Calculations on high-pressure monoclinic niobium trisulfide with r2SCAN+rVV10 yield an ω_p of 1.92 eV, an RMS Fermi velocity of 4.84 ×10⁵ m/s, a ρλ of 64.3 ×10⁻¹⁶ Ω m², a minimum plasma energy ħω_p of 0.18 eV, a maximum plasma energy ħω_p of 3.28 eV and a ρλ product along the best axis of 22.1 ×10⁻¹⁶ Ω m².
Calculations on monoclinic Ba3MgSn3 (C2/m) with r2SCAN meta-GGA yield an EFG V_zz (Mg) of 0.46 ×10²¹ V/m², a (V_xx − V_yy)/V_zz at the Mg site of 0.59, an absolute value of eQV_zz/h at the magnesium nucleus of 2.19 MHz and a highest nuclear quadrupole resonance frequency of magnesium of 0.620 MHz.
Calculations on monoclinic Li3P2Ra (C2/m) with HSE06 hybrid DFT yield a theoretical E_gap of 1.06 eV.
With r2SCAN meta-GGA, we obtain for tetragonal Al7NiY2 (I4_1md) a DOS(E_F) of 0.23 per eV per atom.
Calculations on monoclinic MoO12Tl2W3 (C2/m) with r2SCAN+U yield an electron effective mass m_n* (density of states) of 0.60 m₀, a conduction band effective density of states N_c at 300 K of 1.2e+19 cm⁻³, an energy difference from the first conduction band to the next with the same spin of 0.31 eV, an E_CBM(opposite spin) − E_CBM of 0.31 eV, a m_h* of 1.5 m₀ and a valence band DOS mass of 1.0 m₀.
With r2SCAN+U, we obtain for triclinic MgMnO12V4 (P1) an effective density of states for holes at T = 300 K of 1.9e+20 cm⁻³, a spacing between the uppermost valence band and the next one of like spin of 0.38 eV and a ΔE to VB top of opposite spin of 1.34 eV.
Calculations on rhombohedral GaLa4Mg3 (R-3m) (under an applied pressure of 1 GPa) with PET-OMAD-S (machine-learned potential) yield a frequency of the lowest Γ-point optical mode (negative values denote imaginary frequencies) of 40.40 1/cm.
With r2SCAN+rVV10, we obtain for non-crystalline Hf-Al-Zr-O (cation ratio Hf:Al:Zr = 51:36:13) (remark: a learned potential made the glass) a specific heat capacity in the harmonic approximation at 500 K of 0.433 J g⁻¹ K⁻¹ and a specific heat capacity in the harmonic approximation at 600 K of 0.451 J g⁻¹ K⁻¹.
Calculations on tetragonal FeRu5Ti4 (P4/mmm) with r2SCAN meta-GGA yield a bulk modulus K of 229 GPa.
With r2SCAN+rVV10, we obtain for orthorhombic AsHgS3Tl (Cmce) a VB1–VB2 splitting of 0.00 eV.
Calculations on monoclinic C5H5CdCl3N4 (P2_1/c) with HSE06 hybrid DFT yield a theoretical E_gap of 4.31 eV.
Calculations on VI2·2H2O (P-1) with r2SCAN+U+rVV10 yield a distance to the convex hull of 0.0 meV atom⁻¹, a ρ of 3.73 g/cm^3 and a ΔH_f (incl. SOC) of -0.998 eV atom⁻¹.
With HSE06 hybrid DFT, we obtain for SrMgAsBr (R-3m) a theoretical minimum direct energy gap of 2.99 eV and a theoretical band gap including spin-orbit coupling of 2.40 eV.
Calculations on monoclinic Cu5Ni2Zn5 (C2/m) with r2SCAN meta-GGA yield a real part of the dielectric function at 633 nm of -12 and a dielectric loss factor ε″ at 633 nm wavelength of 16.
With HSE06 hybrid DFT, we obtain for tetragonal CrRh (P4/mmm) a theoretical E_gap of 0.00 eV.
Calculations on Eu5Pd2 (C2/c) with PET-OMat-S (machine-learned potential) (remark: without LO-TO splitting) yield a highest Γ-point phonon frequency of 110 1/cm.